First-principles data

Within r2SCAN meta-GGA, Mn3Si (space group Pm-3n) is found to have an elastic constant (C11) of 226 GPa, an elastic constant (C12) of 8.2 GPa and an elastic constant (C44) of 75.8 GPa.
C<sub>12</sub>H<sub>12</sub>Br<sub>2</sub>N<sub>8</sub> (space group C2/c) was studied in r2SCAN + spin-orbit coupling, where its valence spin splitting equals 0.00 meV, its valence spin splitting coefficient α equals 0.00 eV Å, its conduction spin splitting equals 0.00 meV and its conduction spin splitting coefficient α equals 0.00 eV Å.
A manganese-for-indium substitution in CdInPS (space group R3m) was studied in r2SCAN+rVV10 with HSE06 band edges (remark: further charges may be stable), where its zero phonon line (electron capture at charge 0) equals 0.88 eV.
Within r2SCAN meta-GGA, MgZrN<sub>2</sub> (space group Pnma) is found to have a bulk modulus of 160 GPa.